Calculated properties

According to r2SCAN meta-GGA, Rh2Pd3Pt3 [C222] has a unit cell volume of 236.4 Å³, a number of atoms in the cell of 16 and a volume per atom of 14.77 Å³. At the r2SCAN meta-GGA level, HfZr7N8 [C2/m] shows a unit cell volume of 384.0 Å³, a number of formula units Z of 2 and a volume per atom of 12.00 Å³. According to r2SCAN meta-GGA, Sr2ZrGeO6 [Fm-3m] has a unit cell volume (Z = 4) of 499.6 Å³. According to DFT (PBEsol), tetragonal SrLiO₂ [P4/mmm, no. 123] has a conventional cell volume of 51.87 Å³, a number of formula units Z of 1 and a volume per atom of 12.97 Å³. At the r2SCAN meta-GGA level, orthorhombic Ba₂TiO₄ [Ama2, no. 40] shows a unit cell volume of 517.4 Å³ and a number of atoms in the cell of 28. According to r2SCAN meta-GGA, rhombohedral BaSrPtGa [R3m, no. 160] has a unit-cell volume (hexagonal axes, 12 atoms) of 438.8 Å³ and a volume per atom of 36.56 Å³. At the MACE-MPA-0 (machine-learned potential) level, 2H-AlP shows a unit cell volume (4 atoms) of 83.18 Å³ and a volume per atom of 20.79 Å³. At the DFT (PBEsol) level, orthorhombic Ru₂Si [Pnma, no. 62] shows a unit-cell volume (12 atoms) of 154.3 Å³ and a volume per atom of 12.86 Å³. According to DFT (PBE), rhombohedral HoCo₃Si₇ [R-3c, no. 167] has a unit-cell volume (hexagonal axes) of 887.7 Å³ and a number of formula units Z of 6. According to r2SCAN+rVV10, monoclinic PtS₂F₂ [C2/m, no. 12] has a unit-cell volume of 187.5 Å³, a number of formula units Z of 2 and a volume per atom of 18.75 Å³. According to DFT (PBEsol), rhombohedral LaPt₄CuGa₂ [R-3m, no. 166] has a unit-cell volume (hexagonal axes) of 409.3 Å³ and a number of atoms in the cell of 24. At the EAM (force field) level, tetragonal Ni₄Ag₅ [I4/mmm, no. 139] shows a volume of the conventional unit cell (Z = 2) of 267.5 Å³ and a volume per atom of 14.86 Å³.